First-principles data

According to r²SCAN, LiNb2B6 (P6/mmm) has a nearest-neighbour spacing d(B–B) of 1.75 Å, a Li–B nearest-neighbor distance of 2.41 Å and a Nb–B nearest-neighbor distance of 2.43 Å. At the r2SCAN+rVV10 with HSE06 band edges level, a Sc dopant on a Mg site (Sc_Mg) in YMgAlSe4 (Imma) (remark: Its formation energy is below zero at every Fermi level, so either the crystal takes up this defect in bulk, or a competing phase that would limit it isn't listed) shows an ε(+/0) − Ev of 1.37 eV and an Ec − ε(+/0) of 0.02 eV. According to dielectric-dependent PBE0, the 4H-SiC/a-BeHfO3 interface (remark: a learned potential made the glass) has a theoretical Eg,ins of 6.545 eV. According to r2SCAN+rVV10, a disordered solid solution of InPAs (As fraction 0.622) (F-43m) has a mean In–P NN distance of 2.56 Å and a mean In–As NN distance of 2.63 Å. According to r2SCAN + SOC, AgBSe2 (C2/m) has an energy separation of the spin-split valence bands of 0.00 meV, a spin-splitting parameter α of the valence band of 0.00 eV Å, a conduction-electron spin splitting of 0.00 meV and a conduction-band spin-splitting coefficient α of 0.00 eV Å. According to r²SCAN, Zn3Al2S6 (R3) has a B0 of 54 GPa. At the r²SCAN level, CoAl2Cr3S8 (R3m) shows an elastic shear modulus of 46.1 GPa, a Young's modulus of elasticity of 119 GPa, a ν of 0.29, a calculated density of 3.55 g/cc, an incompressibility K of 95.8 GPa and an elastic anisotropy (universal index) of 0.38. According to r²SCAN, Mg2Zn6Ga (P-3m1) has a PDOS(EF) of zinc 3d orbitals per eV per atom of Zn of 0.006, a PDOS(EF) of gallium 4s orbitals per eV per atom of Ga of 0.027 and a PDOS(EF) of gallium 4p orbitals per eV per atom of Ga of 0.29. At the r2SCAN+rVV10 with HSE06 band edges level, an In dopant on a Cd site (In_Cd) in Cd2Sn2SbP3 (C2) shows an ε(+/0) − Ev of 0.80 eV and an Ec − ε(+/0) of 0.01 eV. At the r2SCAN+rVV10 level, the cubic LuPd(110)/β-Lu2Si2O7(010) interface, coincidence cell 4 (remark: this method failed a lab check: work of separation) shows a work per unit area to separate the interface into two free surfaces of 1.49 J m⁻². According to r2SCAN with HSE06 band edges, an O vacancy defect (Vac_O) in Cu2MoO4 (Fddd) has a ZPL (h⁺ capture at q = -1) of 1.86 eV, a reorganisation energy λ for hole capture by a centre of charge -1 of 0.42 eV, a mean phonon energy of the q → q + 1 hole-capture transition with q = -1 of 51 meV, a classical NMP hole-capture barrier (initial charge state -1) of 1.24 eV, a PL band maximum ħω_max for radiative capture of a VBM hole in charge state -1 of 1.44 eV and a 300 K emission peak width (FWHM) for capture of a VBM hole by the -1 charge state of 0.40 eV. At the r2SCAN with HSE06 band edges level, a N dopant on an O site (N_O) in cubic antiperovskite Na3OCl shows a ZPL (h⁺ capture at q = -1) of 2.96 eV, a reorganisation energy λ for hole capture by a centre of charge -1 of 0.99 eV, a mean phonon energy of the q → q + 1 hole-capture transition with q = -1 of 28 meV, a lower bound to the Huang-Rhys S factor for hole capture at a centre in charge state -1 of 34.9, a classical NMP hole-capture barrier (initial charge state -1) of 0.99 eV and a PL band maximum ħω_max for radiative capture of a VBM hole in charge state -1 of 1.98 eV.